DFT results

Zn3In2Ga4 (space group Fmmm, no. 69); DFT (r2SCAN); volume of the unit cell (36 atoms) 687.6 Å³
rocksalt MgS (space group Fm-3m, no. 225); DFT (LDA); volume of the unit cell (8 atoms) 134.8 Å³; volume per atom 16.85 Å³
WMoS2Te2 (space group P2/m, no. 10); PET-OMAD-S+D3(BJ) (machine-learned potential); volume of the unit cell 234.2 Å³; number of formula units Z 2
SnSi5 (space group I-4m2, no. 119); DFT-PBEsol; volume of the unit cell (12 atoms) 265.5 Å³
Ag3Cu3Sn2 (space group R3m, no. 160); DFT-PBEsol; volume of the unit cell (hexagonal axes) 386.8 Å³; number of atoms in the cell 24
Fe6Co4NiPd (space group C2/m, no. 12); DFT (r2SCAN) (remark: doubtful: it relaxed to a cell whose proportions differ from the given one's by over 8%); volume of the unit cell 285.3 Å³; number of formula units Z 2
NiSn (space group Pmmn, no. 59); HSE03; volume of the unit cell (4 atoms) 65.91 Å³
Pb4CGe3 (space group P-4m2); rev-vdW-DF2; volume of the unit cell (Z = 1) 240.8 Å³